First-principles data

Within r2SCAN+SOC, holes in SrTiGe2O7 (C2) is found to have an absolute Seebeck coefficient S(T = 300 K) at doping level N = 1e+18 cm⁻³ of 666 μV/K, an absolute Seebeck coefficient S(T = 300 K) at doping level N = 1e+19 cm⁻³ of 469 μV/K, an absolute Seebeck coefficient S(T = 300 K) at doping level N = 1e+20 cm⁻³ of 276 μV/K and an absolute Seebeck coefficient S(T = 300 K) at doping level N = 1e+21 cm⁻³ of 122 μV/K.
Within r2SCAN+SOC, CB electrons in HgSnSe (P3m1) (remark: The undoped crystal's own electrons and holes change the coefficient by 10 μV/K or more up to 10²⁰ per cm³ at 300 K, up to 10²¹ at 600 K and up to 10²¹ at 900 K, and the second set's often at heavier doping and lower temperature too. Those values hang on the overlap, and on giving electrons and holes the same relaxation time. r2SCAN can close a real gap. HSE06 gives these bands no gap) is found to have an absolute Seebeck coefficient S(T = 300 K) at doping level N = 1e+18 cm⁻³ of -14 μV/K, an absolute Seebeck coefficient S(T = 300 K) at doping level N = 1e+19 cm⁻³ of -15 μV/K, an absolute Seebeck coefficient S(T = 300 K) at doping level N = 1e+20 cm⁻³ of -20 μV/K and an absolute Seebeck coefficient S(T = 300 K) at doping level N = 1e+21 cm⁻³ of -32 μV/K.
Within r2SCAN+SOC, electrons in AgSbF6 (Ia-3) is found to have an absolute Seebeck coefficient S(T = 300 K) at doping level N = 1e+18 cm⁻³ of -418 μV/K, an absolute Seebeck coefficient S(T = 300 K) at doping level N = 1e+19 cm⁻³ of -227 μV/K and an absolute Seebeck coefficient S(T = 300 K) at doping level N = 1e+20 cm⁻³ of -76 μV/K.
CB electrons in Sn2OF2 (C2/m) was studied in r2SCAN+SOC, where its absolute Seebeck coefficient S(T = 300 K) at doping level N = 1e+18 cm⁻³ equals -480 μV/K, its absolute Seebeck coefficient S(T = 300 K) at doping level N = 1e+19 cm⁻³ equals -285 μV/K, its absolute Seebeck coefficient S(T = 300 K) at doping level N = 1e+20 cm⁻³ equals -125 μV/K and its absolute Seebeck coefficient S(T = 300 K) at doping level N = 1e+21 cm⁻³ equals -56 μV/K.
Within r2SCAN+SOC, holes in SrCaAs2O7 (P-1) (remark: The holes are so heavy that they may hop rather than move in bands, which the calculation assumes) is found to have an absolute Seebeck coefficient S(T = 300 K) at doping level N = 1e+18 cm⁻³ of 768 μV/K, an absolute Seebeck coefficient S(T = 300 K) at doping level N = 1e+19 cm⁻³ of 570 μV/K, an absolute Seebeck coefficient S(T = 300 K) at doping level N = 1e+20 cm⁻³ of 371 μV/K and an absolute Seebeck coefficient S(T = 300 K) at doping level N = 1e+21 cm⁻³ of 167 μV/K.
Within HSE06+SOC, electrons in BaMoON2 (C2221) is found to have an absolute Seebeck coefficient S(T = 300 K) at doping level N = 1e+18 cm⁻³ of -510 μV/K, an absolute Seebeck coefficient S(T = 300 K) at doping level N = 1e+19 cm⁻³ of -313 μV/K, an absolute Seebeck coefficient S(T = 300 K) at doping level N = 1e+20 cm⁻³ of -133 μV/K and an absolute Seebeck coefficient S(T = 300 K) at doping level N = 1e+21 cm⁻³ of -36 μV/K.
Within HSE06+SOC, CB electrons in Cu(C4H4N2)(SCN) (P2_1) (remark: The electrons are so heavy that they may hop rather than move in bands, which the calculation assumes) is found to have an absolute Seebeck coefficient S(T = 300 K) at doping level N = 1e+18 cm⁻³ of -740 μV/K, an absolute Seebeck coefficient S(T = 300 K) at doping level N = 1e+19 cm⁻³ of -542 μV/K, an absolute Seebeck coefficient S(T = 300 K) at doping level N = 1e+20 cm⁻³ of -344 μV/K and an absolute Seebeck coefficient S(T = 300 K) at doping level N = 1e+21 cm⁻³ of -158 μV/K.
Within HSE06+SOC, holes in Mg3HgTe4 (P-43m) is found to have an absolute Seebeck coefficient S(T = 300 K) at doping level N = 1e+18 cm⁻³ of 517 μV/K, an absolute Seebeck coefficient S(T = 300 K) at doping level N = 1e+19 cm⁻³ of 321 μV/K, an absolute Seebeck coefficient S(T = 300 K) at doping level N = 1e+20 cm⁻³ of 143 μV/K and an absolute Seebeck coefficient S(T = 300 K) at doping level N = 1e+21 cm⁻³ of 43 μV/K.
Hole carriers in SrTaF7 (P2_1/m) was studied in HSE06+SOC (remark: The holes are so heavy that they may hop rather than move in bands, which the calculation assumes), where its absolute Seebeck coefficient S(T = 300 K) at doping level N = 1e+18 cm⁻³ equals 701 μV/K, its absolute Seebeck coefficient S(T = 300 K) at doping level N = 1e+19 cm⁻³ equals 503 μV/K, its absolute Seebeck coefficient S(T = 300 K) at doping level N = 1e+20 cm⁻³ equals 308 μV/K and its absolute Seebeck coefficient S(T = 300 K) at doping level N = 1e+21 cm⁻³ equals 142 μV/K.
Within HSE06+SOC, holes in In3GaO6 (R-3) is found to have an absolute Seebeck coefficient S(T = 300 K) at doping level N = 1e+18 cm⁻³ of 763 μV/K, an absolute Seebeck coefficient S(T = 300 K) at doping level N = 1e+19 cm⁻³ of 565 μV/K, an absolute Seebeck coefficient S(T = 300 K) at doping level N = 1e+20 cm⁻³ of 366 μV/K and an absolute Seebeck coefficient S(T = 300 K) at doping level N = 1e+21 cm⁻³ of 164 μV/K.
Within HSE06+SOC, CB electrons in β-HfNCl is found to have an absolute Seebeck coefficient S(T = 300 K) at doping level N = 1e+18 cm⁻³ of -593 μV/K, an absolute Seebeck coefficient S(T = 300 K) at doping level N = 1e+19 cm⁻³ of -395 μV/K, an absolute Seebeck coefficient S(T = 300 K) at doping level N = 1e+20 cm⁻³ of -197 μV/K and an absolute Seebeck coefficient S(T = 300 K) at doping level N = 1e+21 cm⁻³ of -37 μV/K.
Holes in rock-salt GeSe (Fm-3m) was studied in HSE06+SOC, where its absolute Seebeck coefficient S(T = 300 K) at doping level N = 1e+18 cm⁻³ equals 213 μV/K, its absolute Seebeck coefficient S(T = 300 K) at doping level N = 1e+19 cm⁻³ equals 88 μV/K and its absolute Seebeck coefficient S(T = 300 K) at doping level N = 1e+20 cm⁻³ equals 38 μV/K.
Electrons in Ag3WO3F3 (R3) was studied in r2SCAN+SOC, where its absolute Seebeck coefficient S(T = 300 K) at doping level N = 1e+18 cm⁻³ equals -446 μV/K, its absolute Seebeck coefficient S(T = 300 K) at doping level N = 1e+19 cm⁻³ equals -253 μV/K, its absolute Seebeck coefficient S(T = 300 K) at doping level N = 1e+20 cm⁻³ equals -92 μV/K and its absolute Seebeck coefficient S(T = 300 K) at doping level N = 1e+21 cm⁻³ equals -24 μV/K.
CB electrons in La2Pt2O7 (Fd-3m) was studied in HSE06+SOC, where its absolute Seebeck coefficient S(T = 300 K) at doping level N = 1e+18 cm⁻³ equals -540 μV/K, its absolute Seebeck coefficient S(T = 300 K) at doping level N = 1e+19 cm⁻³ equals -343 μV/K, its absolute Seebeck coefficient S(T = 300 K) at doping level N = 1e+20 cm⁻³ equals -160 μV/K and its absolute Seebeck coefficient S(T = 300 K) at doping level N = 1e+21 cm⁻³ equals -45 μV/K.
Electrons in BaSrAuSb (F-43m) was studied in HSE06+SOC, where its absolute Seebeck coefficient S(T = 300 K) at doping level N = 1e+18 cm⁻³ equals -490 μV/K, its absolute Seebeck coefficient S(T = 300 K) at doping level N = 1e+19 cm⁻³ equals -294 μV/K, its absolute Seebeck coefficient S(T = 300 K) at doping level N = 1e+20 cm⁻³ equals -122 μV/K and its absolute Seebeck coefficient S(T = 300 K) at doping level N = 1e+21 cm⁻³ equals -47 μV/K.
Within r2SCAN+SOC, hole carriers in K2ThF6 (P-62m) (remark: The holes are so heavy that they may hop rather than move in bands, which the calculation assumes) is found to have an absolute Seebeck coefficient S(T = 300 K) at doping level N = 1e+18 cm⁻³ of 774 μV/K, an absolute Seebeck coefficient S(T = 300 K) at doping level N = 1e+19 cm⁻³ of 576 μV/K, an absolute Seebeck coefficient S(T = 300 K) at doping level N = 1e+20 cm⁻³ of 378 μV/K and an absolute Seebeck coefficient S(T = 300 K) at doping level N = 1e+21 cm⁻³ of 184 μV/K.
Hole carriers in Au2B2SeS3 (C2) was studied in r2SCAN+SOC, where its absolute Seebeck coefficient S(T = 300 K) at doping level N = 1e+18 cm⁻³ equals 440 μV/K, its absolute Seebeck coefficient S(T = 300 K) at doping level N = 1e+19 cm⁻³ equals 249 μV/K, its absolute Seebeck coefficient S(T = 300 K) at doping level N = 1e+20 cm⁻³ equals 103 μV/K and its absolute Seebeck coefficient S(T = 300 K) at doping level N = 1e+21 cm⁻³ equals 66 μV/K.
CB electrons in IO2F (P2_12_12_1) was studied in r2SCAN+SOC, where its absolute Seebeck coefficient S(T = 300 K) at doping level N = 1e+18 cm⁻³ equals -540 μV/K, its absolute Seebeck coefficient S(T = 300 K) at doping level N = 1e+19 cm⁻³ equals -342 μV/K, its absolute Seebeck coefficient S(T = 300 K) at doping level N = 1e+20 cm⁻³ equals -148 μV/K and its absolute Seebeck coefficient S(T = 300 K) at doping level N = 1e+21 cm⁻³ equals -35 μV/K.
Within r2SCAN+SOC, CB electrons in pyrochlore Ca2Sb2O7 (remark: The undoped crystal's own electrons and holes change the coefficient by 10 μV/K or more up to 10¹⁸ per cm³ at 600 K and up to 10¹⁹ at 900 K, and the second set's often at heavier doping and lower temperature too. Those values hang on the gap, and on giving electrons and holes the same relaxation time. r2SCAN usually makes a gap too narrow. HSE06 gives these bands a gap of 1.44 eV) is found to have an absolute Seebeck coefficient S(T = 300 K) at doping level N = 1e+18 cm⁻³ of -336 μV/K, an absolute Seebeck coefficient S(T = 300 K) at doping level N = 1e+19 cm⁻³ of -154 μV/K and an absolute Seebeck coefficient S(T = 300 K) at doping level N = 1e+20 cm⁻³ of -43 μV/K.
Within r2SCAN+SOC, CB electrons in BaGe7P12 (R-3) (remark: The undoped crystal's own electrons and holes change the coefficient by 10 μV/K or more up to 10¹⁸ per cm³ at 900 K, and the second set's often at heavier doping and lower temperature too. Those values hang on the gap, and on giving electrons and holes the same relaxation time. r2SCAN usually makes a gap too narrow. HSE06 gives these bands a gap of 1.62 eV) is found to have an absolute Seebeck coefficient S(T = 300 K) at doping level N = 1e+18 cm⁻³ of -657 μV/K, an absolute Seebeck coefficient S(T = 300 K) at doping level N = 1e+19 cm⁻³ of -459 μV/K, an absolute Seebeck coefficient S(T = 300 K) at doping level N = 1e+20 cm⁻³ of -262 μV/K and an absolute Seebeck coefficient S(T = 300 K) at doping level N = 1e+21 cm⁻³ of -76 μV/K.
Within HSE06+SOC, electrons in CoAuS2 (P63/mmc) is found to have an absolute Seebeck coefficient S(T = 300 K) at doping level N = 1e+18 cm⁻³ of -616 μV/K, an absolute Seebeck coefficient S(T = 300 K) at doping level N = 1e+19 cm⁻³ of -419 μV/K, an absolute Seebeck coefficient S(T = 300 K) at doping level N = 1e+20 cm⁻³ of -233 μV/K and an absolute Seebeck coefficient S(T = 300 K) at doping level N = 1e+21 cm⁻³ of -91 μV/K.
Hole carriers in SrB2S4 (R-3) was studied in HSE06+SOC, where its absolute Seebeck coefficient S(T = 300 K) at doping level N = 1e+18 cm⁻³ equals 690 μV/K, its absolute Seebeck coefficient S(T = 300 K) at doping level N = 1e+19 cm⁻³ equals 492 μV/K, its absolute Seebeck coefficient S(T = 300 K) at doping level N = 1e+20 cm⁻³ equals 295 μV/K and its absolute Seebeck coefficient S(T = 300 K) at doping level N = 1e+21 cm⁻³ equals 116 μV/K.
Hole carriers in In6WO12 (R-3) was studied in HSE06+SOC (remark: The holes are so heavy that they may hop rather than move in bands, which the calculation assumes), where its absolute Seebeck coefficient S(T = 300 K) at doping level N = 1e+18 cm⁻³ equals 785 μV/K, its absolute Seebeck coefficient S(T = 300 K) at doping level N = 1e+19 cm⁻³ equals 587 μV/K, its absolute Seebeck coefficient S(T = 300 K) at doping level N = 1e+20 cm⁻³ equals 389 μV/K and its absolute Seebeck coefficient S(T = 300 K) at doping level N = 1e+21 cm⁻³ equals 197 μV/K.
CB electrons in Mg2P2Se6 (R-3) was studied in HSE06+SOC, where its absolute Seebeck coefficient S(T = 300 K) at doping level N = 1e+18 cm⁻³ equals -589 μV/K, its absolute Seebeck coefficient S(T = 300 K) at doping level N = 1e+19 cm⁻³ equals -391 μV/K, its absolute Seebeck coefficient S(T = 300 K) at doping level N = 1e+20 cm⁻³ equals -194 μV/K and its absolute Seebeck coefficient S(T = 300 K) at doping level N = 1e+21 cm⁻³ equals -49 μV/K.
Within HSE06+SOC, hole carriers in VO(PO4) (P4/n) is found to have an absolute Seebeck coefficient S(T = 300 K) at doping level N = 1e+18 cm⁻³ of 607 μV/K, an absolute Seebeck coefficient S(T = 300 K) at doping level N = 1e+19 cm⁻³ of 410 μV/K, an absolute Seebeck coefficient S(T = 300 K) at doping level N = 1e+20 cm⁻³ of 218 μV/K and an absolute Seebeck coefficient S(T = 300 K) at doping level N = 1e+21 cm⁻³ of 73 μV/K.
Within HSE06+SOC, hole carriers in CuBe2GaTe4 (I-42m) is found to have an absolute Seebeck coefficient S(T = 300 K) at doping level N = 1e+18 cm⁻³ of 367 μV/K, an absolute Seebeck coefficient S(T = 300 K) at doping level N = 1e+19 cm⁻³ of 199 μV/K, an absolute Seebeck coefficient S(T = 300 K) at doping level N = 1e+20 cm⁻³ of 95 μV/K and an absolute Seebeck coefficient S(T = 300 K) at doping level N = 1e+21 cm⁻³ of 30 μV/K.
Within r2SCAN+SOC, CB electrons in TaS5 (P2_1/m) (remark: The undoped crystal's own electrons and holes change the coefficient by 10 μV/K or more up to 10²¹ per cm³ at 300 K, up to 10²¹ at 600 K and up to 10²¹ at 900 K, and the second set's often at heavier doping and lower temperature too. Those values hang on the overlap, and on giving electrons and holes the same relaxation time. r2SCAN can close a real gap. HSE06 gives these bands no gap) is found to have an absolute Seebeck coefficient S(T = 300 K) at doping level N = 1e+18 cm⁻³ of -6 μV/K, an absolute Seebeck coefficient S(T = 300 K) at doping level N = 1e+19 cm⁻³ of -6 μV/K, an absolute Seebeck coefficient S(T = 300 K) at doping level N = 1e+20 cm⁻³ of -6 μV/K and an absolute Seebeck coefficient S(T = 300 K) at doping level N = 1e+21 cm⁻³ of -3 μV/K.
Electrons in Ba2Ca2BiSbS (I4mm) was studied in r2SCAN+SOC (remark: The undoped crystal's own electrons and holes change the coefficient by 10 μV/K or more up to 10¹⁸ per cm³ at 600 K and up to 10¹⁹ at 900 K, and the second set's often at heavier doping and lower temperature too. Those values hang on the gap, and on giving electrons and holes the same relaxation time. r2SCAN usually makes a gap too narrow. HSE06 gives these bands a gap of 0.56 eV), where its absolute Seebeck coefficient S(T = 300 K) at doping level N = 1e+18 cm⁻³ equals -339 μV/K, its absolute Seebeck coefficient S(T = 300 K) at doping level N = 1e+19 cm⁻³ equals -159 μV/K and its absolute Seebeck coefficient S(T = 300 K) at doping level N = 1e+20 cm⁻³ equals -52 μV/K.
Within r2SCAN+SOC, hole carriers in CuIn2PSe2 (I-4m2) (remark: The undoped crystal's own electrons and holes change the coefficient by 10 μV/K or more up to 10¹⁸ per cm³ at 300 K, up to 10¹⁹ at 600 K and up to 10²⁰ at 900 K, and the second set's often at heavier doping and lower temperature too. Those values, of which some even have their sign reversed, hang on the gap, and on giving electrons and holes the same relaxation time. r2SCAN usually makes a gap too narrow) is found to have an absolute Seebeck coefficient S(T = 300 K) at doping level N = 1e+19 cm⁻³ of 350 μV/K, an absolute Seebeck coefficient S(T = 300 K) at doping level N = 1e+20 cm⁻³ of 186 μV/K and an absolute Seebeck coefficient S(T = 300 K) at doping level N = 1e+21 cm⁻³ of 64 μV/K.
Within r2SCAN+SOC, CB electrons in Tl2ZrS3 (P2_1/m) (remark: The undoped crystal's own electrons and holes change the coefficient by 10 μV/K or more up to 10¹⁸ per cm³ at 900 K, and the second set's often at heavier doping and lower temperature too. Those values hang on the gap, and on giving electrons and holes the same relaxation time. r2SCAN usually makes a gap too narrow. HSE06 gives these bands a gap of 1.31 eV) is found to have an absolute Seebeck coefficient S(T = 300 K) at doping level N = 1e+18 cm⁻³ of -622 μV/K, an absolute Seebeck coefficient S(T = 300 K) at doping level N = 1e+19 cm⁻³ of -424 μV/K, an absolute Seebeck coefficient S(T = 300 K) at doping level N = 1e+20 cm⁻³ of -231 μV/K and an absolute Seebeck coefficient S(T = 300 K) at doping level N = 1e+21 cm⁻³ of -61 μV/K.
CB electrons in Sr-celsian (SrAl2Si2O8) (C2/c) was studied in r2SCAN+SOC, where its absolute Seebeck coefficient S(T = 300 K) at doping level N = 1e+18 cm⁻³ equals -396 μV/K, its absolute Seebeck coefficient S(T = 300 K) at doping level N = 1e+19 cm⁻³ equals -206 μV/K and its absolute Seebeck coefficient S(T = 300 K) at doping level N = 1e+20 cm⁻³ equals -64 μV/K.
Within HSE06+SOC, CB electrons in La2Ag2O2SeS (P4mm) is found to have an absolute Seebeck coefficient S(T = 300 K) at doping level N = 1e+18 cm⁻³ of -352 μV/K, an absolute Seebeck coefficient S(T = 300 K) at doping level N = 1e+19 cm⁻³ of -167 μV/K and an absolute Seebeck coefficient S(T = 300 K) at doping level N = 1e+20 cm⁻³ of -49 μV/K.